Simulation summary

r2SCAN+U gives CaV2O(PO4)2 in Pnma an isochoric heat capacity C_V at T = 50 K of 29 J/(mol K), an isochoric heat capacity C_V at T = 100 K of 90 J/(mol K), an isochoric heat capacity C_V at T = 200 K of 179 J/(mol K), an isochoric heat capacity C_V at T = 298 K of 232 J/(mol K), an isochoric heat capacity C_V at T = 600 K of 305 J/(mol K) and an isochoric heat capacity C_V at T = 1000 K of 330 J/(mol K).
PBEsol gives Ga2PN in Cm, no. 8 a mean coefficient of linear thermal expansion at room temperature of 5.269 ppm/°C, a mode-averaged Grüneisen parameter at room temperature of 0.818, a C_p at room temperature of 82.36 J/(mol K) and a S_298.15 of 90.84 J/(mol K).
a learned potential, harmonic, at constant volume, without any electrons' part, on a structure that the potential relaxed and DFT didn't gives ZnAlSbTe in Pmn21 a harmonic phonon heat capacity at 298 K calculated with a machine-learned potential of 93.2 J/(mol K).
r2SCAN gives Ni3Ga7 with Sn on 6 of 14 Ga sites (remark: it fails the test of stability) a relative formation volume of -11.6 %, a formation energy (E_form) of -0.174 eV/atom and a formation energy relative to competing phases of 0.13 eV/atom.
r2SCAN gives Ba6Ca2RuIr3O18 in Cm, no. 8 an isochoric heat capacity C_V at T = 50 K of 168 J/(mol K), an isochoric heat capacity C_V at T = 100 K of 327 J/(mol K), an isochoric heat capacity C_V at T = 200 K of 519 J/(mol K), an isochoric heat capacity C_V at T = 298 K of 615 J/(mol K), an isochoric heat capacity C_V at T = 600 K of 708 J/(mol K) and an isochoric heat capacity C_V at T = 1000 K of 732 J/(mol K).
r2SCAN gives Th2Zn in I4/mcm a hull distance of 0.0 meV per atom, a cohesive energy of 4.62 eV/atom, a N(E_F) of 0.91 per eV per atom, a γ_bare of 6.48 mJ/(mol K²), a ρ of 10.9 g/cc and an E_form (SOC) of -0.176 eV/atom.
r2SCAN predicts that Pb3ZrTi2O9 in Pmm2 has an isochoric heat capacity C_V at T = 50 K of 80 J/(mol K), an isochoric heat capacity C_V at T = 100 K of 159 J/(mol K), an isochoric heat capacity C_V at T = 200 K of 258 J/(mol K), an isochoric heat capacity C_V at T = 298 K of 306 J/(mol K), an isochoric heat capacity C_V at T = 600 K of 352 J/(mol K) and an isochoric heat capacity C_V at T = 1000 K of 366 J/(mol K).
r2SCAN gives Ce5Fe2B6 in R-3m, no. 166 a hull distance of 0.0 meV per atom, a cohesive energy of 5.50 eV/atom, a N(E_F) of 0.93 per eV per atom, a γ_bare of 28.5 mJ/(mol K²) and a ρ of 7.20 g/cc.
r2SCAN gives La3Cu4In2 in C2/m, no. 12 a hull distance of 50 meV per atom, a cohesive energy of 3.90 eV/atom, a N(E_F) of 0.65 per eV per atom, a γ_bare of 13.77 mJ/(mol K²) and a ρ of 7.24 g/cc.
r2SCAN+rVV10 predicts that glassy Ge0.27S0.73 (remark: a learned potential made the glass) has a vibrational entropy at room temperature of 3.70 k_B per atom and a zero-point vibrational energy (ZPVE) of 43.5 meV per atom.
r2SCAN predicts that Cu6ZnGa2 in C2/m, no. 12 has a hull distance of 24 meV per atom, a cohesive energy of 3.48 eV/atom, a N(E_F) of 0.25 per eV per atom, a γ_bare of 5.22 mJ/(mol K²) and a ρ of 8.77 g/cc.
r2SCAN gives Ca2Ag3AlSn4 in P-4m2 a hull distance of 43 meV per atom, a cohesive energy of 3.25 eV/atom, a N(E_F) of 0.21 per eV per atom, a γ_bare of 4.9 mJ/(mol K²), a ρ of 6.23 g/cc and an E_form (SOC) of -0.312 eV/atom.
r2SCAN gives CuAlF6 in R-3 a vib. entropy (50 K) of 4.8 J/(mol K), a vib. entropy (100 K) of 28.0 J/(mol K), a vib. entropy (200 K) of 90.4 J/(mol K), a vib. entropy (298 K) of 146.4 J/(mol K), a vib. entropy (600 K) of 267.2 J/(mol K) and a vib. entropy (1000 K) of 364.8 J/(mol K).
PBEsol+DMFT predicts that Pd2AgSn in Fm-3m, no. 225 has a Sommerfeld coefficient γ of 3.280 mJ/(mol K²).
PBEsol+DMFT predicts that HfMo5 in P4/mmm has a Sommerfeld coefficient γ of 7.410 mJ/(mol K²).
PBEsol+DMFT gives CrRh6Pt in P4/mmm a Sommerfeld coefficient γ of 31.952 mJ/(mol K²).
r2SCAN gives Sc2TaFe in P4mm, no. 99 a hull distance of 127 meV per atom, a cohesive energy of 5.11 eV/atom, a N(E_F) of 1.03 per eV per atom, a γ_bare of 9.76 mJ/(mol K²), a ρ of 7.03 g/cc and an E_form (SOC) of 0.056 eV/atom.
r2SCAN predicts that La2NiCu3Si4 in P-4m2, no. 115 has a hull distance of 6 meV per atom, a cohesive energy of 4.94 eV/atom, a N(E_F) of 0.37 per eV per atom, a γ_bare of 8.7 mJ/(mol K²) and a ρ of 6.31 g/cc.
r2SCAN, harmonic, at constant volume gives BeZnSi2P4 in I-4, no. 82 a lattice specific heat at 298 K in the harmonic approximation (r2SCAN) of 158.4 J/(mol K).
r2SCAN predicts that La2Zn2Al3 in C2/m, no. 12 has a hull distance of 65 meV per atom, a cohesive energy of 3.52 eV/atom, a N(E_F) of 0.43 per eV per atom, a γ_bare of 7.07 mJ/(mol K²) and a ρ of 5.28 g/cc.
r2SCAN predicts that Zr6Bi2As in P-62m, no. 189 has a hull distance of 0.0 meV per atom, a cohesive energy of 5.25 eV/atom, a N(E_F) of 0.73 per eV per atom, a γ_bare of 15.57 mJ/(mol K²), a ρ of 8.51 g/cc and an E_form (SOC) of -0.615 eV/atom.
r2SCAN predicts that BaMgIn11 in C2/m has a hull distance of 53 meV per atom, a cohesive energy of 2.49 eV/atom, a N(E_F) of 0.41 per eV per atom, a γ_bare of 12.5 mJ/(mol K²) and a ρ of 6.59 g/cc.
PBEsol+DMFT predicts that RhO2 in R-3m has a Sommerfeld coefficient γ of 10.833 mJ/(mol K²).
r2SCAN+rVV10 gives CdSnAsP in I212121, no. 24 an isochoric heat capacity C_V at T = 50 K of 34.8 J/(mol K), an isochoric heat capacity C_V at T = 100 K of 62.0 J/(mol K), an isochoric heat capacity C_V at T = 200 K of 85.6 J/(mol K), an isochoric heat capacity C_V at T = 298 K of 92.8 J/(mol K), an isochoric heat capacity C_V at T = 600 K of 98.0 J/(mol K) and an isochoric heat capacity C_V at T = 1000 K of 99.2 J/(mol K).
PBEsol+DMFT gives Ti3SnC in Pm-3m, no. 221 a Sommerfeld coefficient γ of 12.865 mJ/(mol K²).
r2SCAN predicts that La2IrCuC in P4/mmm, no. 123 has a hull distance of 63 meV per atom, a cohesive energy of 5.72 eV/atom, a N(E_F) of 0.36 per eV per atom, a γ_bare of 4.25 mJ/(mol K²), a ρ of 8.29 g/cc and an E_form (SOC) of -0.420 eV/atom.
r2SCAN gives Yb2CrH6 in Fm-3m, no. 225 a hull distance of 20 meV per atom, a cohesive energy of 2.90 eV/atom, a N(E_F) of 0.26 per eV per atom, a γ_bare of 5.58 mJ/(mol K²), a ρ of 7.72 g/cc and an E_form (SOC) of -0.508 eV/atom.
PBEsol+DMFT gives D022 VPd3 in I4/mmm a Sommerfeld coefficient γ of 15.668 mJ/(mol K²).
r2SCAN gives La5Y2Mg in Fmm2, no. 42 a hull distance of 33 meV per atom, a cohesive energy of 3.71 eV/atom, a N(E_F) of 1.17 per eV per atom, a γ_bare of 22.00 mJ/(mol K²) and a ρ of 5.36 g/cc.
PBEsol predicts that HgF2 in Fm-3m, no. 225 has a mean coefficient of linear thermal expansion at room temperature of 21.56 ppm/°C, a mode-averaged Grüneisen parameter at room temperature of 2.469, a C_p at room temperature of 72.45 J/(mol K) and a S_298.15 of 100.26 J/(mol K).
r2SCAN predicts that La2MgAl3 in R-3m, no. 166 has a hull distance of 0.0 meV per atom, a cohesive energy of 3.84 eV/atom, a N(E_F) of 0.52 per eV per atom, a γ_bare of 7.38 mJ/(mol K²) and a ρ of 4.51 g/cc.
r2SCAN+rVV10 gives SrPdSb in I41md, no. 109 a hull distance of 0.0 meV per atom, a cohesive energy of 4.06 eV/atom, a N(E_F) of 0.37 per eV per atom, a γ_bare of 2.64 mJ/(mol K²), a ρ of 6.54 g/cc and an E_form (SOC) of -1.000 eV/atom.